r²SCAN predicts that LiAg$_7$Cr$_8$Hf$_8$S$_{32}$(111) surface in Fmm2 has a surface energy per unit area of 0.79 J m⁻². r²SCAN+U predicts that CaNiO$_3$ in P6$_3$/mmc has an E(VB) − E(VB−1) of 0.23 eV. HLE17 gives GdAgOSe in P4/nmm a total magnetic moment per atom of 1.75 μB per atom. r²SCAN gives ordered Hf$_{0.5}$Zr$_{0.5}$O$_2$ in Pm (3 + 3 superlattice) (remark: doubtful) an orientationally averaged effective hole mass (harmonic average) of 2.910 m_0.